Computed values

the silver neptunium bromide AgNpBr5 (space group #15) was studied in r²SCAN+rVV10, where its E_form equals -1.2 eV atom⁻¹. Li8Zn4GaGe2VS16 (space group #82) was studied in r²SCAN+rVV10, where its E_form equals -1.1 eV atom⁻¹. Within DFT-r2SCAN, Ti4FeIr3 (space group I4/mmm) is found to have an E_form of -0.8 eV atom⁻¹. Sn3Se4Te2 (space group #12) was studied in rVV10, where its E_form equals -0.2 eV atom⁻¹. SiGeS4 (space group I41/a) was studied in HSE06+D3(BJ), where its E_form equals -0.7 eV atom⁻¹. Within DFT (LDA), the potassium scandium niobium oxide KSc2NbO6 (space group #146) (remark: doubtful: it includes the strain energy of another functional's geometry) is found to have an E_form of -3.3 eV atom⁻¹. Within DFT-r2SCAN, intermetallic Ag3AuIn2 (space group #65) is found to have an E_form of -0.1 eV atom⁻¹. the hafnium cobalt silicide Hf2Co3Si (space group #194) was studied in DFT-HSE06, where its E_form equals -0.3 eV atom⁻¹. intermetallic MoCu2 (space group #139) was studied in SevenNet-0 (machine-learned potential), where its E_form equals 0.2 eV atom⁻¹. Within DFT-r2SCAN, a random substitutional alloy of ZnxMn1−xSe (x = 0.5) (space group #216) is found to have an E_form of -0.9 eV atom⁻¹. Within DFT-r2SCAN, intermetallic Ti2AuGa (space group #123) is found to have an E_form of -0.5 eV atom⁻¹. the titanium manganese phosphide Ti3Mn4P4 (space group #71) was studied in DFT-r2SCAN, where its E_form equals -0.9 eV atom⁻¹. Within MACE-MPA-0 (machine-learned potential), intermetallic Co7PtNi2 (space group #156) is found to have an E_form of 0.0 eV atom⁻¹. Within DFT-r2SCAN, Co5Pt (space group Amm2) is found to have an E_form of 0.0 eV atom⁻¹. Within r²SCANh, BiRhHf15Ti7O48 (space group #35) is found to have an E_form of -3.4 eV atom⁻¹. intermetallic Ti5AgAl4 (space group #123) was studied in PET-MAD-S 1.6 (machine-learned potential), where its E_form equals -0.3 eV atom⁻¹. the calcium lanthanum aluminum oxide CaLaAl3O7 (space group #4) was studied in DFT-r2SCAN, where its E_form equals -3.4 eV atom⁻¹. Within AM05, Cr4GeC2As (space group #187) (remark: doubtful: it includes the strain energy of another functional's geometry) is found to have an E_form of 0.0 eV atom⁻¹. Within DFT-r2SCAN, intermetallic Hf2Ni3Zn2 (space group #166) is found to have an E_form of -0.4 eV atom⁻¹. Within PBE0, FeTe2O5Br (space group #14) is found to have an E_form of -1.1 eV atom⁻¹. Within mBEEF, Nb3AsP2 (space group #187) is found to have an E_form of -0.9 eV atom⁻¹. SrCu4Ag (space group F-43m) was studied in DFT-r2SCAN, where its E_form equals 0.0 eV atom⁻¹. the calcium zinc manganese fluoride CaZn2MnF8 (space group #82) was studied in r²SCAN+U, where its E_form equals -3.1 eV atom⁻¹. Pd4BiSb (space group C2/m) was studied in DFT-r2SCAN, where its E_form equals -0.3 eV atom⁻¹.